Crystal, Symmetry, Case, Theory, Result, observed
monoclinic bismuth(III) telluride (Bi2Te3), C2/m, H_i, DFT-HSE06, (0/+1) thermodynamic transition level above the valence band edge 0.54 eV; (0/+1) thermodynamic transition level below the conduction band edge 0.00 eV, -
hexagonal Sc3Mg3PtAu2, P-62m, -, DFT-r2SCAN, D(EF) with spin-orbit interaction 0.78 per eV per atom, -
monoclinic Ag2In2Te3S, C2, Sn_In, r2SCAN+rVV10 with HSE06 band edges, (0/+1) thermodynamic transition level above the valence band edge 0.90 eV; (0/+1) thermodynamic transition level below the conduction band edge 0.17 eV; (-1/0) thermodynamic transition level above the valence band edge 1.03 eV; (-1/0) thermodynamic transition level below the conduction band edge 0.04 eV, -
tetragonal RuWO4, I41md, -, SevenNet-0 (machine-learned potential), bulk modulus 232 GPa, -
monoclinic La2Pd6Sb, C2/m, -, DFT-r2SCAN, 5d orbital population per La atom (occupied states) 2.0; EF-referenced center of mass of the occupied La 5d partial DOS -2.80 eV; 4f orbital population per La atom (occupied states) 0.2; EF-referenced center of mass of the occupied La 4f partial DOS -2.29 eV; 4d orbital population per Pd atom (occupied states) 9.3; EF-referenced center of mass of the occupied Pd 4d partial DOS -2.96 eV, -
PdAuAl, Cmcm, -, DFT-r2SCAN, "plasma energy 7.53 eV; root mean square (RMS) electron velocity on the Fermi surface 11.2 ×10⁵ m/s; product of electrical resistivity ρ and carrier mean free path λ 9.89 ×10⁻¹⁶ Ω m²; ωp,min 6.78 eV; largest intraband plasma frequency 8.05 eV; product of resistivity and electron mean free path along the most favourable axis 8.67 ×10⁻¹⁶ Ω m²", -
tetragonal dicobalt boride (Co2B), I4/mcm, -, LDA+SOC, computed electronic band gap 0.0 eV, "band gap 0 eV (a metal, no gap)"
rhombohedral Zr3ON, R-3, -, DFT-r2SCAN, reflectivity for light of wavelength 450 nm 42 %; reflectivity for light of wavelength 550 nm 45 %; reflectivity for light of wavelength 633 nm 50 %; reflectivity for light of wavelength 650 nm 51 %, -
tetragonal PtAg2Zn3, P4/mmm, -, DFT-r2SCAN, lowest Γ-point phonon frequency excluding acoustic modes (imaginary reported as negative) 57.26 cm-1, -
cubic rubidium auride (RbAu), Pm-3m, -, DFT-r2SCAN, mean net atomic charge of Rb from Bader analysis 0.78 e; mean net atomic charge of Au from Bader analysis -0.78 e, -
tetragonal Mo2Tc, P42/mmc, (100) surface, r2SCAN+rVV10, surface energy per unit area 3.4 J m-2, -
WMoO6, P212121, -, DFT-HSE06, computed direct gap Eg^dir 4.36 eV; D_calc 4.63 g/cm3; energy relative to the most stable decomposition products 20 meV atom⁻¹, -
tetragonal Y3Ni2B2N3, I4/mmm, spin-orbit: if heavy, r2SCAN with the coupling to phonons, "linear specific heat coefficient γel (r2SCAN, incl. any SOC correction) 8.74 mJ/(mol K²)", -
tetragonal NbPt6In, P4/mmm, -, DFT-r2SCAN, zz component of the Nb electric-field-gradient tensor in its principal axis system 0.12 ×10²¹ V/m²; niobium electric field gradient (EFG) asymmetry parameter 0.00; Nb quadrupolar coupling constant CQ (absolute value) 0.908 MHz; highest ν_NQR(Nb) 0.151 MHz; zz component of the In electric-field-gradient tensor in its principal axis system 2.70 ×10²¹ V/m²; indium electric field gradient (EFG) asymmetry parameter 0.00, -
triclinic C11H19NO4, P1, -, r2SCAN+rVV10, hydrostatic pressure coefficient of the energy gap -21.9 meV/GPa; computed ∂Eg/∂(ln V) 0.25 eV; computed hydrostatic deformation potential of the lowest direct gap (dE/d ln V) 0.48 eV; bulk modulus B 11.3 GPa, -
hexagonal Zr6NiIn2, P-62m, -, DFT-r2SCAN, a-axis length 8.084 Å; lattice parameter c 3.437 Å; D_calc 7.134 g/cm3; nearest-neighbor distance averaged over all atoms 2.844 Å; mean bond length at the In site for 11-fold coordination 3.124 Å, -